Simulation summary

indium niobate (space group P2/c, no. 13) / HISS / unit cell volume (Z = 2): 142.0 Å³ / volume per atom: 11.83 Å³
Sc2AsTe (space group P6_3/mmc, no. 194) / r2SCAN meta-GGA / unit cell volume: 182.7 Å³ / number of atoms in the cell: 8